Simulation summary

According to r2SCANh, LiTiOF$_3$ (space group Pc) has a cell volume V of 127.8 Å³ and a number of formula units Z of 2.